{"compound": "BaAg₂Zn₃", "space_group": "P6/mmm", "method": "r²SCAN", "interband contribution to ε2 at 0.5 eV": 67, "interband contribution to ε2 at 0.75 eV": 41, "interband contribution to ε2 at 1 eV": 33, "interband contribution to ε2 at 1.25 eV": 28, "interband contribution to ε2 at 1.5 eV": 22, "interband contribution to ε2 at 2 eV": 14}
{"compound": "Y₂Ni₃Cu", "space_group": "P6₃/mmc", "method": "r²SCAN", "first-neighbor distance r(Ni–Cu) [angstrom]": 2.51, "first-neighbor distance r(Y–Ni) [angstrom]": 2.93}
{"compound": "Cs₂VI₅", "space_group": "Fmm2", "method": "r2SCAN+U+rVV10", "energy above the hull (EAH) [meV atom⁻¹]": 62, "crystallographic density Dx [g cm⁻³]": 4.20, "spin-orbit-corrected formation energy per atom [eV per atom]": -1.147}
{"compound": "In2TeS", "space_group": "Pmn21", "system": "+2% uniaxial strain along [001]", "method": "r²SCAN", "lowest ω_opt(Γ) (< 0 if imaginary) [cm⁻¹]": 35.86, "direction-averaged optical dielectric constant": 10.26, "n∞ (orientational average)": 3.202}
{"compound": "RbNa₂NbO₄", "space_group": "I-42m", "method": "r2SCAN with spin–orbit coupling", "energy separation of the spin-split valence bands [meV]": 8, "conduction-band spin splitting Δc [meV]": 0.00}
{"compound": "MgZnNa₄Si₂Se₈", "space_group": "Amm2", "system": "under an applied pressure of 3 GPa", "method": "r²SCAN", "remark": "doubtful", "directionally averaged hole effective mass (harmonic mean) [m_0]": 0.979}
{"compound": "SrSnF₄", "space_group": "P4/mmm", "method": "r²SCAN", "strontium electric field gradient (Vzz) [×10²¹ V/m²]": -0.28, "EFG asymmetry (Sr)": 0.00, "absolute value of the nuclear quadrupole coupling constant of strontium [MHz]": 2.08, "highest-frequency Sr NQR line [MHz]": 0.347, "tin electric field gradient (Vzz) [×10²¹ V/m²]": 0.45, "EFG asymmetry (Sn)": 0.00}
{"compound": "Fddd RuAl2(111) on Fd-3m Si(100), fit 2", "method": "r2SCAN+rVV10 with HSE06 band edges", "valence band lineup (RuAl₂ measured from Si) [eV]": 0.634, "conduction band lineup (RuAl₂ measured from Si) [eV]": 0.112}